Simulation summary

When BiZrMg14 (space group P-6m2, No. 187) is calculated with r²SCAN, the electron count per formula unit in the interstitial region is 0.18.
When Ga6InY12 (space group Im-3, No. 204) is calculated with r²SCAN, the electron count per formula unit in the interstitial region is 1.10.
We ran r2SCAN+rVV10 on Sr8AsN4 (space group F-43m, No. 216) and found that its electron count per formula unit in the interstitial region is 0.43.
We ran r²SCAN on Al3Na4Si3O12 (space group P-43n, No. 218) and found that its electron count per formula unit in the interstitial region is 0.60.
When Zr2Sc3N4 (space group R-3m, No. 166) is calculated with r²SCAN, the electron count per formula unit in the interstitial region is 0.64.